r2SCAN+D3(BJ)-ATM gives a sheet of TiSn2TaS8 [P2/m] (3 layers) a cleavage energy of 0.3 J/m².

r2SCAN+U gives bismuth nickel manganese oxide [R3] a formation energy of -1.5 eV per atom.

HSE06 predicts that In4Al2AsSb5 [P3m1] (+2% biaxial strain in the (0001) plane) has a calculated band gap of 0.3 eV.

r2SCAN with HSE06 band edges predicts that Hf vacancy in Na2HfSi2O7 [P-1] (in the growth that favours it most) has a formation energy with Fermi level at valence band top (charge +2) of 7.58 eV, a formation energy with Fermi level at valence band top (charge 0) of 8.24 eV, a formation energy with Fermi level at valence band top (charge -1) of 9.86 eV and a formation energy with Fermi level at valence band top (charge -3) of 13.19 eV.

r2SCAN+rVV10 with HSE06 band edges gives Zn at the Mg position in zinc-blende magnesium selenide an emission width at 300 K (electron capture at charge +1) of 0.40 eV.

r2SCAN+U predicts that Sr4CaYCu4Co2O14 [C2/m] has an electrons per atom (filled shells, Y 4d) of 1.2, a band centre from the Fermi level (filled shells, Y 4d) of -3.17 eV, an electrons per atom (filled shells, Cu 3d) of 9.2, a band centre from the Fermi level (filled shells, Cu 3d) of -3.76 eV, an electrons per atom (filled shells, Co 3d) of 6.9 and a band centre from the Fermi level (filled shells, Co 3d) of -4.42 eV.

r²SCAN predicts that LiAgSiF6 [P-31c] has a formation energy of -2.9 eV per atom.

PBEsol gives the (11-22) facet of zirconium oxide (Zr3O) [P6222] a surface energy of 2.0 J/m².

MS1 gives HfTiAs [Cmm2] (2 + 2 superlattice) a calculated band gap of 0.0 eV.

r2SCAN+U gives the (103) surface of SrCu2O2 [I41/amd] a surface energy of 0.9 J/m².

PET-OMat-S (machine-learned potential) gives Cs4BaSr3Bi4 [I-42m] (+1.6% biaxial strain in the (001) plane, other dimensions held) (remark: without LO-TO splitting) a highest zone-center phonon of 121 cm⁻¹.

r²SCAN predicts that a neutral Sr monovacancy in strontium magnesium zinc silicide (Sr2MgZn4Si3) [P-4m2] (30-atom supercell) has a mean outward shift of the defect site's first shell of neighbours of -0.039 Å and a largest shift of a host atom of 0.095 Å.